crystal & symmetry & case & functional & remark & defect formation energy E^f for a mid-gap Fermi level [eV] \\
\hline
rock-salt barium sulfide & Fm-3m & substitutional potassium impurity at the barium site, in the growth regime where the defect forms most readily & r²SCAN+rVV10 with HSE06 band edges & further charges may be stable & 0.03 \\
CuZn2InSe4 & I-42m & antisite zinc on the copper sublattice, in the growth regime where the defect forms most readily & r²SCAN with HSE06 band edges & - & 0.03 \\
InGaAlSb3 & Imm2 & substitutional magnesium impurity at the indium site, in the growth regime where the defect forms most readily & r²SCAN+rVV10 with HSE06 band edges & - & 0.21 \\
pre-perovskite PTO & - & substitutional nitrogen impurity at the oxygen site, Wyckoff position 8h (0.03, 0.6, 0), at the chemical potential limit most favourable to the defect & r²SCAN with HSE06 band edges & - & 2.67 \\
Ag2HgSnTe3S & Cm & substitutional strontium impurity at the silver site, in the growth regime where the defect forms most readily & r²SCAN+rVV10 with HSE06 band edges & - & 1.65 \\
Hf2RhIrAs2 & Pm & rhodium vacancy, Wyck. 1a, frac. coords. 0.19 0 0.56, most defect-favoring growth limit & r²SCAN with HSE06 band edges & - & 0.90 \\
LiCaYBr6 & P-31c & antisite calcium on the yttrium sublattice, in the growth regime where the defect forms most readily & r²SCAN+rVV10 with HSE06 band edges & further charges may be stable & 0.30 \\
GaAl3N4 & Pmn2_1 & nitrogen vacancy, 4b position, fractional coordinates 0.24, 0.66, 0.38, optimal growth conditions for forming the defect & r²SCAN with HSE06 band edges & - & 2.96 \\
C22H24N4O4Zn & P-1 & substitutional chlorine impurity at the oxygen site, 2i, frac. coords. 0.16 0.16 0.03, atomic μ fixed by the host's decomposition phases & r²SCAN+rVV10 with HSE06 band edges & further charges may be stable & 2.34 \\
Ga3AlP4 & P-43m & antisite gallium on the aluminum sublattice, in the growth regime where the defect forms most readily & r²SCAN with HSE06 band edges & - & -0.02 \\
LuBi(BO3)2 & R-3 & lutetium vacancy, in the growth regime where the defect forms most readily & r²SCAN with HSE06 band edges & - & 0.36 \\
Cu2BeSiS4 & I-42m & sulfur vacancy, in the growth regime where the defect forms most readily & r²SCAN with HSE06 band edges & - & 1.85 \\
Ag2CdSiSe4 & I-42m & substitutional aluminum impurity at the silicon site, in the growth regime where the defect forms most readily & r²SCAN+rVV10 with HSE06 band edges & further charges may be stable & 0.19 \\
Zn2TeSe & P3m1 & substitutional nitrogen impurity at the tellurium site, in the growth regime where the defect forms most readily & r²SCAN+rVV10 with HSE06 band edges & - & 1.39 \\
barium copper sulfur fluoride & P4/nmm & fluorine vacancy, in the growth regime where the defect forms most readily & r²SCAN with HSE06 band edges & - & 1.76 \\
Cu2HgSnSeS3 & Cm & antisite sulfur on the selenium sublattice, in the growth regime where the defect forms most readily & r²SCAN with HSE06 band edges & Its formation energy is below zero at every Fermi level, so either the crystal takes up this defect in bulk, or a competing phase that would limit it isn't listed & -0.13 \\
SrMgSi & Pnma & substitutional lanthanum impurity at the strontium site, in the growth regime where the defect forms most readily & r²SCAN with HSE06 band edges & - & 0.12 \\
Ca(SCN)2 & C2/c & P on S's site, in equilibrium with the phases into which the crystal would decompose & r²SCAN with HSE06 band edges & - & 3.24 \\
Sr2GaAlSe5 & Cmc2_1 & antisite gallium on the strontium sublattice, Wyck. 4a, frac. coords. 0 0.12 0.38, most defect-favoring growth limit & r²SCAN+rVV10 with HSE06 band edges & further charges may be stable & 1.35 \\
Cu2ScGaO4 & P-3m1 & Ga on Sc's site, in the growth that favours it most & r²SCAN with HSE06 band edges & - & -0.10 \\
CaTa2O(P4O13)(P2O7) & C2/m & oxygen interstitial, in the growth regime where the defect forms most readily & r²SCAN with HSE06 band edges & - & 2.02 \\
Pt2SnS6 & C2/m & hydrogen at an interstitial site, in the growth regime where the defect forms most readily & r²SCAN+rVV10 with HSE06 band edges & - & 1.15 \\
PdGeSeS2 & C2/m & antisite germanium on the palladium sublattice, in the growth regime where the defect forms most readily & r²SCAN+rVV10 with HSE06 band edges & further charges may be stable & 0.49 \\
Cd3ZnTe4 & P-43m & cadmium vacancy, in the growth regime where the defect forms most readily & r²SCAN+rVV10 with HSE06 band edges & - & 0.93 \\
Ta2PdS6 & C2/m & Ta on Pd's site, in the growth that favours it most & r²SCAN+rVV10 with HSE06 band edges & further charges may be stable & 2.15 \\
BaCu4S3 & Cmcm & Cu vacancy, site 8f at 0 0.09 0.52, in the growth that favours it most & r²SCAN with HSE06 band edges & The perfect crystal gains by a distortion that a defect or a carrier set off in another calculation, so it is probably unstable at 0 K, and these numbers are for the undistorted form & -0.13 \\
Ba2CaAl2As4 & C2/m & barium vacancy, in the growth regime where the defect forms most readily & r²SCAN+rVV10 with HSE06 band edges & - & 1.17 \\
orthorhombic dicalcium stannide & - & substitutional lithium impurity at the calcium site, 4c site (0.16, 0.25, 0.57), most favorable growth conditions for this defect & r²SCAN with HSE06 band edges & - & 0.05 \\
Y4N2S3 & Pnnm & substitutional magnesium impurity at the yttrium site, at (0.21, 0.44, 0), Wyckoff 4g, synthesis conditions most conducive to this defect & r²SCAN with HSE06 band edges & further charges may be stable & 1.91 \\
half-Heusler yttrium platinum antimonide & - & hydrogen at an interstitial site, in the growth regime where the defect forms most readily & r²SCAN with HSE06 band edges & - & 1.60 \\
Ag2InAlSe4 & I-4 & substitutional magnesium impurity at the aluminum site, in the growth regime where the defect forms most readily & r²SCAN+rVV10 with HSE06 band edges & - & 0.50 \\
P-phase copper(I) tetrathiomolybdate & - & substitutional chlorine impurity at the sulfur site, in the growth regime where the defect forms most readily & r²SCAN+rVV10 with HSE06 band edges & - & 1.09 \\